Compound	Symmetry	Method	Result	observed
C10H15ClCuN2O2S	P-1	r2SCAN+rVV10 shifted to the HSE06 gap	refractive index at 589 nm in a direction 18° from the a axis 1.58; principal refractive index at 589 nm (35° from b) 1.81; refractive index at 589 nm at 44° to the c axis 1.88	-
Bi3SBr7	P3m1	r2SCAN shifted to the HSE06 gap + SOC	RI at 589 nm (polarization ⊥ c) 2.94; refractive index n in the crystallographic c direction at λ = 589 nm 2.72	-
ZnSrNa2Sb2	Pmc21	r2SCAN+rVV10 shifted to the HSE06 gap	n_a(589 nm) 4.43; n_b(589 nm) 3.89; refractive index n in the crystallographic c direction at λ = 589 nm 3.99	-
Al2AuCuO4	P-6m2	r2SCAN shifted to the HSE06 gap + SOC	RI at 589 nm (polarization ⊥ c) 3.16; refractive index n in the crystallographic c direction at λ = 589 nm 2.27	-
C11H9ClN2	P-1	r2SCAN+rVV10 shifted to the HSE06 gap	refractive index at 589 nm in a direction 16° from the a axis 1.62; n (λ = 589 nm, E nearly ⊥ ab) 1.98; principal refractive index at 589 nm (17° from b) 2.20	-
K2Co3(SO4)3(OH)2·2H2O	Cmc21	r2SCAN+U shifted to the HSE06 gap	n_a(589 nm) 1.64; n_b(589 nm) 1.62; refractive index n in the crystallographic c direction at λ = 589 nm 1.63	-
ordered Zr0.5Ti0.5O2	P2/c	r2SCAN shifted to the HSE06 gap	refractive index at 589 nm at 18° to the c axis 2.26; n_b(589 nm) 2.26; refractive index at 589 nm in a direction 25° from the a axis 2.40	Zr0.5Ti0.5O2 (Pbcn): refractive index = 2.2 (film, at 500 nm)
C2H7GdO8S	P-1	r2SCAN+rVV10 shifted to the HSE06 gap	refractive index at 589 nm at 36° to the c axis 1.60; refractive index at 589 nm in a direction 43° from the a axis 1.66; principal refractive index at 589 nm (12° from b) 1.66	-
Hf2PrLiN4	Cmcm	r2SCAN shifted to the HSE06 gap	n_a(589 nm) 3.60; n_b(589 nm) 3.04; refractive index n in the crystallographic c direction at λ = 589 nm 2.85	-
Tl2U3O20I4	P-1	r2SCAN shifted to the HSE06 gap	n (λ = 589 nm, E nearly ⊥ ab) 1.94; refractive index at 589 nm in a direction 24° from the a axis 2.07; principal refractive index at 589 nm (26° from b) 2.10	-
CuIrK2H6	P-3m1	r2SCAN shifted to the HSE06 gap	RI at 589 nm (polarization ⊥ c) 1.83; refractive index n in the crystallographic c direction at λ = 589 nm 2.22	-
ZnKSbS3	P21/m	r2SCAN+rVV10 shifted to the HSE06 gap	refractive index at 589 nm at 17° to the c axis 2.31; refractive index at 589 nm in a direction 26° from the a axis 2.77; n_b(589 nm) 2.87	-
CsAgCdCl4	P21/m	r2SCAN+rVV10 shifted to the HSE06 gap	n_b(589 nm) 1.77; n(589 nm) for E ⊥ bc 1.78; refractive index n in the crystallographic c direction at λ = 589 nm 1.81	-
PbTiP2O8	C2/c	r2SCAN shifted to the HSE06 gap	n_b(589 nm) 1.91; refractive index at 589 nm at 55° to the c axis 1.92; refractive index at 589 nm in a direction 29° from the a axis 1.99	-
PtBe2Br8	C2/m	r2SCAN+rVV10 shifted to the HSE06 gap	n_b(589 nm) 2.77; refractive index at 589 nm in a direction 19° from the a axis 3.06; refractive index at 589 nm at 19° to the c axis 3.23	-
AlTlCl4	Pnma	r2SCAN+rVV10 shifted to the HSE06 gap	n_a(589 nm) 1.83; n_b(589 nm) 1.79; refractive index n in the crystallographic c direction at λ = 589 nm 1.80	-
ScCrBr6	P-31c	r2SCAN+U+rVV10 shifted to the HSE06 gap	RI at 589 nm (polarization ⊥ c) 2.21; refractive index n in the crystallographic c direction at λ = 589 nm 2.11	-
RhPTe	P21/c	r2SCAN shifted to the HSE06 gap	refractive index at 589 nm in a direction 36° from the a axis 4.56; n_b(589 nm) 5.13; refractive index at 589 nm at 50° to the c axis 5.37	-
FeC6O2N6H8	C2/m	r2SCAN+rVV10 shifted to the HSE06 gap	refractive index at 589 nm in a direction 5° from the a axis 1.47; n (λ = 589 nm, E nearly ⊥ ab) 1.60; n_b(589 nm) 1.90	-
C17H15BrN2O3	P-1	r2SCAN+rVV10 shifted to the HSE06 gap	refractive index at 589 nm in a direction 12° from the a axis 1.65; refractive index at 589 nm at 23° to the c axis 1.83; refractive index at 589 nm nearly normal to the ac plane 1.90	-
BiLuO3	Pnma	r2SCAN shifted to the HSE06 gap + SOC	n_a(589 nm) 2.38; n_b(589 nm) 2.43; refractive index n in the crystallographic c direction at λ = 589 nm 2.47	-
C15H16O2S2	P-1	r2SCAN+rVV10 shifted to the HSE06 gap	589 nm index of refraction with vibration direction approximately normal to (100) 1.63; principal refractive index at 589 nm (23° from b) 1.96; refractive index at 589 nm at 40° to the c axis 2.01	-
HgFr2Cl4	I4/mmm	r2SCAN+rVV10 shifted to the HSE06 gap	RI at 589 nm (polarization ⊥ c) 1.87; refractive index n in the crystallographic c direction at λ = 589 nm 1.86	-
MnNiLa2O6	C2/m	r2SCAN+U shifted to the HSE06 gap	589 nm index of refraction with vibration direction approximately normal to (100) 2.50; n_b(589 nm) 2.52; refractive index at 589 nm at 5° to the c axis 2.56	-
VK4F6	R-3c	r2SCAN+U shifted to the HSE06 gap	RI at 589 nm (polarization ⊥ c) 1.45; refractive index n in the crystallographic c direction at λ = 589 nm 1.46	-
H2Te2O3F4	Fdd2	r2SCAN+rVV10 shifted to the HSE06 gap	n_a(589 nm) 1.80; n_b(589 nm) 1.81; refractive index n in the crystallographic c direction at λ = 589 nm 1.72	-
C11H12O5	P-1	r2SCAN+rVV10 shifted to the HSE06 gap	principal refractive index at 589 nm (28° from b) 1.59; refractive index at 589 nm at 38° to the c axis 1.63; refractive index at 589 nm in a direction 51° from the a axis 1.68	-
2H-CuYO2	-	r2SCAN shifted to the HSE06 gap	RI at 589 nm (polarization ⊥ c) 2.20; refractive index n in the crystallographic c direction at λ = 589 nm 2.01	-
VTiCsBr6	C2	r2SCAN+U+rVV10 shifted to the HSE06 gap	refractive index at 589 nm at 7° to the c axis 1.84; n_b(589 nm) 1.90; 589 nm index of refraction with vibration direction approximately normal to (100) 1.95	-
Hg3AgSbO6	R-3c	r2SCAN shifted to the HSE06 gap	RI at 589 nm (polarization ⊥ c) 2.28; refractive index n in the crystallographic c direction at λ = 589 nm 2.14	-
BaAuSF	Cmme	r2SCAN shifted to the HSE06 gap	n_a(589 nm) 2.69; n_b(589 nm) 2.43; refractive index n in the crystallographic c direction at λ = 589 nm 2.37	-
NbFeO4	Pnc2	r2SCAN+U shifted to the HSE06 gap	n_a(589 nm) 2.48; n_b(589 nm) 2.49; refractive index n in the crystallographic c direction at λ = 589 nm 2.32	-